Formula; Symmetry; System; Functional; Result
C14H10N4O6; P2_1/c; -; r2SCAN+rVV10; "electron effective mass at 18° from the normal to the ab plane 1.1 mₑ; effective mass of electrons at an angle of 18° to the crystallographic a axis 4.0 mₑ"
RbKReF6; P-31c; -; r2SCAN meta-GGA; "m(Re) 1.48 μ_B; m(F) 0.07 μ_B"
FeCdTlCl5; C2/c; -; HSE06 hybrid DFT; maximum magnitude of the atomic-sphere moment μ(Fe) 3.51 μ_B
SC16 GaAs; Pa-3; Ge substituting for Ga, 6.25% Ge; r2SCAN meta-GGA; "unit cell dimension a 6.975 Å; average distance from the dopant site to its 4 nearest neighbors 2.547 Å; ΔV_atom/V_atom 0.467 %"